CaCdSe2 (R-3m) by AM05 → unit cell volume (hexagonal axes, Z = 3) 289.4 Å³, volume per atom 24.12 Å³
B6N5As (Pmm2) by GFN1-xTB (tight binding) → unit cell volume (12 atoms) 84.23 Å³, volume per atom 7.019 Å³